{"compound": "YPt2Ni", "space_group": "P4/mmm", "method": "DFT (LDA)", "atomic volume [Å3/atom]": 15.4}
{"compound": "double perovskite Ba2ZnMoO6", "system": "(100) face, O termination above 2 Ba, from the bulk band edges", "method": "DFT-HSE06", "surface EA [eV]": 1.20}
{"compound": "cristobalite-type aluminum phosphate", "space_group": "I-4", "system": "+1.5% [100] uniaxial strain", "method": "N12-SX", "calculated electronic band gap [eV]": 7.64, "measured": "unstrained AlPO4 (phase not stated): optical gap 8.1 eV"}
{"compound": "Na2LiMn(CO3)(PO4)", "space_group": "P21/m", "method": "r2SCAN+U", "atomic volume [Å3/atom]": 11.8}
{"compound": "2H-WSe2", "space_group": "P63/mmc", "system": "Br on Se's site", "method": "r2SCAN+rVV10 with HSE06 band edges", "transition level ε(+/0) measured from the VBM [eV]": 1.20, "transition level ε(+/0) measured down from the CBM [eV]": 0.30}
{"compound": "ordered AgTe0.5S0.5", "space_group": "P21", "method": "r2SCAN shifted to the HSE06 gap", "static refractive index n(0)": 3.14, "ε∞": 9.89, "589 nm refractive index": 3.94, "optical birefringence (λ → ∞)": 0.292, "birefringence value (Δn) at λ = 589 nm": 0.816, "direct absorption onset at α = 1 μm⁻¹ [eV]": 1.63}
{"compound": "ZrAsS", "space_group": "Immm", "method": "DFT-HSE06", "calculated electronic band gap [eV]": 0.00}
{"compound": "phosphorus oxynitride", "space_group": "Cc", "method": "r2SCAN+rVV10", "calculated electronic band gap [eV]": 5.72}